{"compound": "Au2 Sc5 Si2", "space_group": "Cmce, No. 64", "method": "r2SCAN", "spectral width of the indefinite-permittivity range [eV]": 0.00, "average interband contribution to Im(ε) in the 800–2500 nm range": 36}